Computed values

PBEsol+DMFT run on Mg2NiO3 (Immm) finished: largest lasting moment of a d shell in the paramagnet = 1.881 μB, largest instantaneous moment of a d shell = 1.911 μB
r2SCAN meta-GGA run on Mg2ZrTa3N6 (C2/m) finished: unscreened plasma energy of free electrons = 4.10 eV, least unscreened plasma energy over polarisations = 2.90 eV, lowest plasmon = 22.43 eV, plasmonic quality −ε1/ε2 at 633 nm = 0.27, sunlight absorbed by an opaque piece = 46 %
r2SCAN+rVV10 with HSE06 band edges run on BaSn2O2(OH)2 (P2_1/m), Cl substituting for O, position 2e, fractional coordinates 0.53, 0.25, 0.36, with the crystal's decomposition phases as atomic reservoirs finished: formation energy with Fermi level at valence band top (charge 0) = 2.51 eV, formation energy with Fermi level at valence band top (charge -1) = 3.75 eV
r2SCAN meta-GGA run on LiSiBS4 (I-4) finished: electron mass (in the ab plane) = 0.58 m_e, electron mass (along c) = 0.37 m_e